Computed values

Bi12ZnGa11O48 (Cmmm, orthorhombic); HSE; calculated electronic band gap 0.60 eV
BaLi2Al (Cmcm, orthorhombic); r²SCAN; calculated electronic band gap 0.00 eV